Computed values

According to HSE06 hybrid DFT, BaO3Te (P21/m) has a heat of formation of -1.95 eV per atom.

At the r2SCAN meta-GGA level, Ba6PtRhSr2 (Fm-3m) shows a shortest Ba–Rh bond length of 3.12 angstrom, a shortest Ba–Pt bond length of 3.19 angstrom and a shortest Ba–Sr bond length of 4.46 angstrom.

At the HSE06 hybrid DFT level, F6PbTi (Fm-3m) shows a volumetric mass density of 3.764 g/cm³, a mean distance to the closest neighbouring atom of 1.942 angstrom, an a of 8.668 angstrom and an average nearest-neighbor distance at the 6-coordinate Pb site of 2.467 angstrom.

According to r²SCAN+rVV10 with HSE06 band edges, a hexagonal Re(0001)/cubic HfO2(111) Schottky contact (remark: this method failed a lab check: a barrier's change between two metals on one substrate) has an electron Schottky barrier of 1.79 eV and a hole Schottky barrier of 3.64 eV.